Simulation summary

Calculations on rhombohedral Ge1 Na2 S4 Sr1 (space group #161) with r²SCAN+D4 yield a unit cell volume (hexagonal axes, 144 atoms) of 3322 Å³.

Calculations on tetragonal Cu-Nb-Al compound CuNbAl2 (space group #123) with PET-OMAD-S (machine-learned potential) yield a unit cell volume (4 atoms) of 58.58 Å³.

Calculations on orthorhombic Ca-Zn compound CaZn2 (space group #74) with optB86b-vdW yield a unit cell volume of 245.9 Å³, a number of formula units Z of 4 and a volume per atom of 20.49 Å³.

With PET-MAD-S 1.6 (machine-learned potential), we obtain for InAlS3 (space group R32) a unit cell volume (hexagonal axes) of 590.5 Å³ and a number of atoms in the cell of 30.

Calculations on alpha-TiO (space group C2/m) with MACE-MPA-0 (machine-learned potential) yield a unit cell volume (20 atoms) of 216.9 Å³.

With r²SCAN+rVV10, we obtain for orthorhombic barium cerium aluminum sulfide (Ba2CeAlS5) (space group #36) a unit cell volume of 969.1 Å³, a number of formula units Z of 4 and a volume per atom of 26.92 Å³.

Calculations on trigonal barium bismuth cadmium oxide (Ba3Bi2CdO9) (space group #164) with r²SCAN yield a unit cell volume (Z = 1) of 235.3 Å³.

Calculations on cubic strontium lutetium iron oxide (Sr2LuFeO6) (space group #225) with vdW-DF2 (remark: not the ground state) yield a unit cell volume of 544.3 Å³, a number of atoms in the cell of 40 and a volume per atom of 13.61 Å³.